When Mg on Al's site in GaAl2As3 [Cc] (site 4a at 0.5 0.08 0.5, in the growth that favours it most) is calculated with r²SCAN with HSE06 band edges, the formation energy with Fermi level at valence band top (charge 0) is 1.31 eV and the formation energy with Fermi level at valence band top (charge -1) is 1.36 eV.
When oxygen incorporated on the phosphorus sublattice (O_P) in marcasite ruthenium diphosphide (in the growth environment that most promotes this defect) is calculated with r²SCAN with HSE06 band edges, the formation energy with Fermi level at valence band top (charge +1) is 1.52 eV.